First-principles data

| Formula | Symmetry | Method | Remark | Net magnetic moment per formula unit [μB] |
|---|---|---|---|---|
| orthorhombic MnCa2O3 | Immm, no. 71 | r2SCAN+rVV10 | - | 0.00 |
| Li4GeO4 | P-43m | r2SCANh | - | 0.00 |
| orthorhombic SnPt3Mg3Sb2 | Imm2, no. 44 | DFT (r2SCAN) | - | 0.00 |
| CaCu5-type Ni5La | - | DFT (r2SCAN) | - | 1.75 |
| orthorhombic RuKO3 | Cmcm, no. 63 | DFT (PBE) | - | 0.00 |
| orthorhombic Cu2Co3Ru | Pmmm, no. 47 | DFT-LDA | another spin order may be lower | 5.02 |
| cubic BiNa3Se3 | P213, no. 198 | DFT (r2SCAN) | - | 0.00 |
| hexagonal Al2PtNiTi2 | P-6m2, no. 187 | DFT (r2SCAN) | - | 0.00 |